First-principles data

According to r2SCAN+rVV10, AsCl₃Mg₃ [Pm3̄m] has a unit cell volume of 145.7 Å³ and a number of formula units Z of 1.
At the PET-OMAD-S (machine-learned potential) level, Sc4Sb3P [Pm-3m] shows a unit cell volume of 183.7 Å³ and a number of formula units Z of 1.
According to r2SCAN, CMo₂Zn₂ [P6₃/mmc] has a unit cell volume of 144.5 Å³ and a number of atoms in the cell of 10.
According to HSE06, Zr3Cu4Ge2 [P-62m] has a unit cell volume of 143.6 Å³ and a number of atoms in the cell of 9.